Calculated properties

crystal & space group & functional & result \\
\hline
chalcopyrite-type CuPN₂ & - & DFT-PBE & conventional cell volume 156.6 Å³; number of atoms in the cell 16 \\
rhombohedral Mg₃Y₄Sn & R3̄m & MACE-MPA-0 (machine-learned potential) & volume of the conventional unit cell (hexagonal axes, Z = 3) 650.4 Å³; volume per atom 27.10 Å³ \\